Simulation summary

(SF6)(F2) (space group R-3), (10-17) surface
functional: r2SCAN+rVV10
surface ionization energy: 9.25 eV

C11H8F7N2O3PS (space group Pc)
functional: r2SCAN+rVV10 shifted to the HSE06 gap
onset of direct absorption at 1 per μm: 4.07 eV
calculated onset above band gap: 0.00 eV
onset of direct absorption at 10 per μm: 4.64 eV
direct absorption at 589 nm: 0.00 per μm
efficiency of an ideal solar cell 0.5 μm thick by direct absorption: 0.0 %

Tl3IBr2 (space group P-3m1)
functional: r2SCAN+rVV10
calculated band gap: 2.26 eV

CsKNpCl6 (space group P-31c)
functional: r2SCAN+U
quadrupole coupling size (K): 2.14 MHz
highest NQR line (K): 1.07 MHz
field gradient Vzz (Cl): 5.39 ×10²¹ V/m²
field gradient's asymmetry (Cl): 0.36
quadrupole coupling size (Cl): 10.6 MHz
highest NQR line (Cl): 5.43 MHz

La2Pd4GaSb3 (space group P-4m2)
functional: r2SCAN meta-GGA
permittivity at 633 nm (ε1): 0.07
permittivity at 633 nm (ε2): 13

Lu2Y2C3 (space group I213), temperature: 300
functional: Boltzmann equation in r2SCAN
mean lattice thermal conductivity at 300 K by the Boltzmann equation in r2SCAN: 3.24 W/(m K)
lattice thermal conductivity in its worst direction at 300 K by the Boltzmann equation in r2SCAN: 3.24 W/(m K)
ratio of the best direction's lattice thermal conductivity to the worst's at 300 K by the Boltzmann equation in r2SCAN: 1.00
mean width of the phonons, as a share of their frequency, at 300 K by the Boltzmann equation in r2SCAN: 2.08 %
share of the lattice thermal conductivity that is tunnelling between modes at 300 K by the Boltzmann equation in r2SCAN: 10.75 %

BaCaMgP2 (space group Cmc21)
functional: r2SCAN meta-GGA
formation energy: -1.27 eV/atom

ScZrS3 (space group P-6c2)
functional: r2SCAN meta-GGA
plasma frequency: 2.85 eV
rms Fermi velocity: 5.54 ×10⁵ m/s
resistivity times mean free path: 34.4 ×10⁻¹⁶ Ω m²
lowest plasma frequency: 1.56 eV
highest plasma frequency: 4.42 eV
resistivity times mean free path along best axis: 15.4 ×10⁻¹⁶ Ω m²

Sr6YMn0.25Sc0.75(BO3)6 (space group P-1), random alloy
functional: r2SCAN+U
mixing energy: 0.4 meV/atom
interaction parameter: 0.074 eV per shared site
net spin moment: 0.03 μB/atom
density: 4.22 g/cm³
volume above Vegard's law: 0.0 %

K2LiIrCl6 (space group I4/m)
functional: DFT-LDA
remark: doubtful: it includes the strain energy of another functional's geometry
formation energy: -1.55 eV/atom

Y8ZnSe4S3 (space group R-3m)
functional: r2SCAN meta-GGA
colour CIELAB (L*): 70
colour CIELAB (a*): 5
colour CIELAB (b*): 19
colour CIELAB (C*): 20

C12H8Cl2N2O4S (space group P-1)
functional: r2SCAN+rVV10
energy above hull: 424 meV/atom
cohesive energy: 4.91 eV/atom
density: 1.71 g/cm³